DFT results

| Formula | Symmetry | Method | Result |
|---|---|---|---|
| PtGe2P2 | #14 | r2SCAN meta-GGA | unit cell volume (10 atoms) 177.1 Å³ |
| BiTeSe | #12 | r2SCAN meta-GGA | unit cell volume 413.0 Å³; number of atoms in the cell 12; volume per atom 34.42 Å³ |
| magnesite (MgCO3) | #167 | PBE0 | unit cell volume (hexagonal axes, Z = 6) 279.9 Å³ |
| Na3Fe2PdO6 | #12 | r²SCAN+U | unit cell volume 261.1 Å³; number of formula units Z 2 |
| SiC | #166 | GFN1-xTB (tight binding) | unit cell volume (hexagonal axes, Z = 6) 139.9 Å³; volume per atom 11.66 Å³ |
| Y3MnAl3Ge2 | #189 | SevenNet-0 (machine-learned potential) | unit cell volume (9 atoms) 178.0 Å³ |
| CsInRuH6 | #149 | SevenNet-0+D3(BJ) (machine-learned potential) | unit cell volume (Z = 1) 128.3 Å³ |
| Cd7Si | #123 | DFT (PBEsol) | unit cell volume (Z = 1) 164.3 Å³ |